First-principles data

| formula | space group | system | theory | remark | result |
|---|---|---|---|---|---|
| Y6SeO12 | R-3, no. 148 | H(i) | r2SCAN with HSE06 band edges | - | (+/-) level relative to the valence band maximum 2.48 eV; (+/-) level's depth below the conduction band minimum 1.44 eV |
| Ti2SnO6 | P-31m, no. 162 | Ti(i) | r2SCAN with HSE06 band edges | further charges may be stable | (4+/3+) level relative to the valence band maximum 3.29 eV |
| non-crystalline O0.6667Ti0.3333 | - | La(Ti), site average | r2SCAN | the same calculation in HSE06 failed its lab check; a learned potential made the glass | (0/-) level relative to the valence band maximum 0.40 eV |
| AgIn5Se8 | P-42m, no. 111 | Se(i) | HSE06 | further charges may be stable | (2+/0) level relative to the valence band maximum 0.39 eV; (2+/0) level's depth below the conduction band minimum 0.79 eV |